{"formula": "NiAs-type AlAs", "sg": "P63/mmc", "case": "Hf substituting for Al, 1 in 18", "xc": "PET-OMat-S (machine-learned potential)", "substitution energy [eV]": -1.4}
{"formula": "CaMgSb", "sg": "I4/mmm", "case": "Sc substituting for Ca, 1 in 18", "xc": "r2SCAN", "substitution energy [eV]": 0.6}
{"formula": "AgCuCdSiS4", "sg": "I-4", "case": "Au-for-Cd substitution (Au_Cd), 1 in 4", "xc": "HSE06", "remark": "doubtful: it includes the strain energy of another functional's geometry", "substitution energy [eV]": 2.3}
{"formula": "TiSn2S2Se4", "sg": "Cm", "case": "P substituting for Se (site 1 of 4), 1 in 12", "xc": "HSE06+D3(BJ)", "remark": "doubtful: it includes the strain energy of another functional's geometry", "substitution energy [eV]": 2.2}
{"formula": "Ca3Ni7B2", "sg": "C2/m", "case": "Co substituting for Ni (12-fold site), 1 in 21", "xc": "PBEsol", "substitution energy [eV]": 0.4}
{"formula": "M-type GdTaO4", "case": "N-for-O substitution (N_O) (3-fold site), 1 in 16", "xc": "MACE-MPA-0 (machine-learned potential)", "substitution energy [eV]": 4.7}
{"formula": "NbMo2Se4Te2", "case": "W-for-Mo substitution (W_Mo) (next to 6 Se) in a sheet, 1 in 6", "xc": "r2SCAN", "remark": "doubtful: the cells may differ in a second way, such as a distortion that only some of them made, so their differences needn't come from the stated change", "substitution energy [eV]": 0.3}
{"formula": "Hf2Nb2WC5", "sg": "R3m", "case": "Ge-for-C substitution (Ge_C) (next to 6 Hf), 1 in 20", "xc": "LDA", "remark": "doubtful: it includes the strain energy of another functional's geometry", "substitution energy [eV]": 4.1}
{"formula": "Cs2TiP2", "sg": "Ibam", "case": "Nb-for-Ti substitution (Nb_Ti), 1 in 6", "xc": "r2SCAN", "substitution energy [eV]": 0.9}
{"formula": "Mg3HgZn2S6", "sg": "Cm", "case": "In-for-Mg substitution (In_Mg) (site 2 of 3), 1 in 9", "xc": "r2SCAN", "substitution energy [eV]": 3.1}
{"formula": "Cu2HfSe2Te", "sg": "P-1", "case": "I substituting for Se (next to 3 Cu and 1 Hf), 1 in 8", "xc": "PBEsol", "substitution energy [eV]": 0.9}
{"formula": "ordered Cd0.4Zn0.6S0.4Se0.6", "sg": "Imm2", "case": "Sb-for-Zn substitution (Sb_Zn) (next to 2 S and 2 Se), 1 in 9", "xc": "r2SCAN", "substitution energy [eV]": 3.3}
{"formula": "YRu4P2", "sg": "P4_2/mnm", "case": "Os-for-Ru substitution (Os_Ru), 1 in 16", "xc": "SevenNet-l3i5 (machine-learned potential)", "substitution energy [eV]": 0.3}
{"formula": "In4Ga2P5As", "sg": "Cm", "case": "Ge-for-P substitution (Ge_P) (site 2 of 5), 1 in 15", "xc": "HSE06", "substitution energy [eV]": 2.0}
{"formula": "AgS2", "sg": "Fmmm", "case": "Cd-for-Ag substitution (Cd_Ag), 1 in 10", "xc": "LDA", "remark": "doubtful: it includes the strain energy of another functional's geometry", "substitution energy [eV]": 0.0}
{"formula": "V3Al2C", "sg": "P4_132", "case": "Pb-for-Al substitution (Pb_Al), 1 in 8", "xc": "PBEsol", "substitution energy [eV]": 2.4}
{"formula": "Ag2ZnI4", "sg": "Pmn2_1", "case": "Cd-for-Zn substitution (Cd_Zn), 1 in 4", "xc": "r2SCAN+D4", "substitution energy [eV]": 0.0}
{"formula": "MAX-phase Ta2GaC", "case": "Si-for-C substitution (Si_C), 1 in 8", "xc": "r2SCAN+SOC", "remark": "doubtful: it includes the strain energy of another functional's geometry", "substitution energy [eV]": 4.1}
{"formula": "Hf3Te2", "sg": "I4/mmm", "case": "K substituting for Hf (13-fold site), 1 in 15", "xc": "LDA", "remark": "doubtful: it includes the strain energy of another functional's geometry", "substitution energy [eV]": 2.5}
{"formula": "1T-VS2", "sg": "P-3m1", "case": "Sb substituting for S, 1 in 18", "xc": "rVV10", "substitution energy [eV]": 1.4}
{"formula": "V2CrMn", "sg": "P4/mmm", "case": "Zn-for-Mn substitution (Zn_Mn), 1 in 8", "xc": "HSE06", "substitution energy [eV]": -0.6}
{"formula": "MgHg3Se4", "sg": "P-43m", "case": "Br substituting for Se, 1 in 16", "xc": "vdW-DF3-opt2", "remark": "doubtful: it includes the strain energy of another functional's geometry", "substitution energy [eV]": -0.5}
{"formula": "1T-VSe2", "case": "Al-for-vanadium substitution (Al_V), 1 in 9", "xc": "HSE06+D3(BJ)", "remark": "doubtful: it includes the strain energy of another functional's geometry", "substitution energy [eV]": 0.6}
{"formula": "Zn7Al", "sg": "Fm-3m", "case": "Hg-for-Al substitution (Hg_Al), 1 in 4", "xc": "PBEsol", "substitution energy [eV]": 0.4}